DFT results

crystal, space group, functional, remark, result, experiment
rhombohedral platinum(II) bromide, "R-3m, #166", r2SCAN+rVV10, -, energy above hull (E_hull) 33 meV/atom; atomization energy per atom 3.29 eV per atom; density ρ 7.28 g/cm³; formation enthalpy with spin-orbit coupling -0.234 eV per atom, "PtBr2 (phase not stated): cohesive energy = 2.96 eV per atom (heats of formation), density = 6.65 g/cm³ (298 K), formation enthalpy = -82 kJ/mol (298 K)"
triclinic C22H34Co2N2O20, "P-1, #2", r2SCAN+rVV10, -, energy above hull (E_hull) 109 meV/atom; atomization energy per atom 4.74 eV per atom; density ρ 1.84 g/cm³, -
RbKMn2Br6, C2/c, r2SCAN+U+rVV10, -, energy above hull (E_hull) 75 meV/atom; density ρ 3.39 g/cm³, -
monoclinic Rb3(SeO4)2, "C2, #5", r2SCAN, -, energy above hull (E_hull) 69 meV/atom; atomization energy per atom 3.59 eV per atom; density ρ 3.82 g/cm³, -
monoclinic silver zinc tungsten oxide AgZn2WO6, "P2_1/c, #14", r2SCAN, -, energy above hull (E_hull) 105 meV/atom; atomization energy per atom 4.62 eV per atom; density ρ 7.61 g/cm³; formation enthalpy with spin-orbit coupling -1.533 eV per atom, -
tetragonal copper cobalt manganese oxide CuCoMnO4, "P4_122, #91", r2SCAN+U, "One compound that might be among its lowest competing phases, Cu2Co3MnO8 (structure by analogy, space group P4_332, with 56 atoms in its primitive cell), went uncalculated, so the energy above the hull may be too low", energy above hull (E_hull) 39 meV/atom, -
monoclinic C4H10ClNO2, "P2_1/c, #14", r2SCAN+rVV10, -, energy above hull (E_hull) 134 meV/atom; atomization energy per atom 4.16 eV per atom; density ρ 1.47 g/cm³, -
triclinic C14H19NO5, "P-1, #2", r2SCAN+rVV10, -, energy above hull (E_hull) 237 meV/atom; atomization energy per atom 4.66 eV per atom; density ρ 1.37 g/cm³, -
monoclinic RbKGeSe2S, "C2/m, #12", r2SCAN+rVV10, -, energy above hull (E_hull) 2 meV/atom; atomization energy per atom 3.43 eV per atom; density ρ 3.48 g/cm³, -
triclinic Bi4(P2Se6)3, "P-1, #2", r2SCAN+rVV10, -, energy above hull (E_hull) 0.0 meV/atom; atomization energy per atom 3.11 eV per atom; density ρ 5.45 g/cm³; formation enthalpy with spin-orbit coupling -0.208 eV per atom, -
triclinic rubidium lead mercury iodide Rb2PbHgI6, "P1, #1", r2SCAN+rVV10, -, energy above hull (E_hull) 54 meV/atom; atomization energy per atom 2.40 eV per atom; density ρ 4.88 g/cm³; formation enthalpy with spin-orbit coupling -0.946 eV per atom, -
trigonal barium iron plutonium oxide BaFePuO6, "P-31c, #163", r2SCAN+U, -, energy above hull (E_hull) 80 meV/atom; density ρ 6.16 g/cm³; formation enthalpy with spin-orbit coupling -2.549 eV per atom, -